Calculated properties

| formula | symmetry | functional | N 2p electron count per atom (filled states) | occupied N 2p band centre relative to the VBM [eV] | H 1s electron count per atom (filled states) | occupied H 1s band centre relative to the VBM [eV] | Ni 3d electron count per atom (filled states) | occupied Ni 3d band centre relative to the VBM [eV] |
|---|---|---|---|---|---|---|---|---|
| C<sub>14</sub>H<sub>38</sub>N<sub>8</sub>NiO<sub>12</sub> | P-1 | r²SCAN+rVV10 | 3.6 | -5.81 | 0.5 | -6.68 | 8.3 | -1.99 |